First-principles data

We ran r²SCAN+rVV10 on GaAlN2 (Pna21, orthorhombic) and found that its cell volume V is 173.3 Å³, its number of formula units Z is 4 and its volume per atom is 10.83 Å³.